Calculated properties

## orthorhombic yttrium nickel silicide (Y2Ni2Si) in #71
MACE-MPA-0 (machine-learned potential) results
unit cell volume: 180.2 Å³
number of formula units Z: 2